Computed values

According to HSE06, tetragonal Ta₃NbCr₂ (P4/mmm) has a volume of the unit cell of 94.74 Å³ and a number of formula units Z of 1. At the PBE level, tetragonal Cu₂MnSnTe₄ (I4̄2m) shows a volume of the unit cell of 481.0 Å³ and a number of formula units Z of 2. At the PBEsol level, monoclinic Pb₅Sn₄Te₁₀ (C2/m) shows a volume of the unit cell (Z = 2) of 1238 Å³. At the r2SCAN level, tetragonal Pb₃GeO₈ (P4̄m2) shows a volume of the unit cell (12 atoms) of 175.1 Å³. According to HSE06, cubic ZnO₂ (Pa3̄) has a volume of the unit cell (12 atoms) of 116.5 Å³ and a volume per atom of 9.710 Å³. According to r2SCAN, tetragonal BaCaLa₆Sc₄Mg₄Ge₈H₆ (P4mm) has a volume of the unit cell of 628.5 Å³ and a number of formula units Z of 1. According to PBE, trigonal LiBaGaF₆ (P3̄1c) has a volume of the unit cell (Z = 2) of 274.7 Å³. At the SevenNet-0 (machine-learned potential) level, tetragonal RuNi₃CuAl₅ (P4mm) shows a volume of the unit cell of 127.1 Å³ and a number of formula units Z of 1. At the PBEsol+U level, tetragonal ZnCdCu₂F₈ (I422) shows a volume of the unit cell (24 atoms) of 272.8 Å³. According to CHGNet 0.3.0 (machine-learned potential), Cu (Fm-3m) has a volume of the unit cell of 47.31 Å³ and a number of atoms in the cell of 4. At the r2SCAN+rVV10 level, monoclinic Ta₄Pd₃Se₁₆ (C2/m) shows a volume of the unit cell (46 atoms) of 1019 Å³. At the vdW-DF-cx level, Cd5SSe3Te (I4mm) shows a volume of the unit cell of 459.8 Å³ and a number of formula units Z of 2. According to PET-OMAD-S (machine-learned potential), tetragonal PbTi₂ZrS₆ (P4/mmm) has a volume of the unit cell (Z = 1) of 194.8 Å³. At the PET-OMat-S (machine-learned potential) level, HfZr3Pt4Pd8 (I4/mmm) shows a volume of the unit cell (32 atoms) of 522.3 Å³. According to r2SCAN+rVV10, orthorhombic CdBeSe₂ (Pna2₁) has a volume of the unit cell (Z = 4) of 351.2 Å³. According to MACE-MPA-0 (machine-learned potential), Heusler LiAg2Sn (Fm-3m) has a volume of the unit cell (Z = 4) of 294.2 Å³. At the MACE-MPA-0 (machine-learned potential) level, monoclinic In₃AlGaPAs₄ (C2) shows a volume of the unit cell of 1061 Å³ and a number of formula units Z of 4. At the r2SCAN+rVV10 level, tetragonal SiB₂O₅ (I4₁/a) shows a volume of the unit cell of 772.5 Å³ and a number of formula units Z of 8. At the optB88-vdW level, orthorhombic Pb₂IBr₂Cl (Pmc2₁) shows a volume of the unit cell of 378.7 Å³ and a number of atoms in the cell of 12. At the PBEsol level, V5B2Si (I4/mcm) shows a volume of the unit cell of 351.8 Å³ and a number of atoms in the cell of 32. According to PBE, NiAs-type CrSb has a volume of the unit cell of 81.40 Å³, a number of formula units Z of 2 and a volume per atom of 20.35 Å³. According to PET-OMAD-S (machine-learned potential), orthorhombic TaNbO₅ (Pmn2₁) has a volume of the unit cell of 193.8 Å³ and a number of formula units Z of 2. According to PBE, orthorhombic Ag₂TeO₄ (Fddd) has a volume of the unit cell of 953.7 Å³ and a number of atoms in the cell of 56. According to HSE06, rhombohedral HgMg₂S₂Se (R3m) has a volume of the unit cell (hexagonal axes, Z = 3) of 448.0 Å³.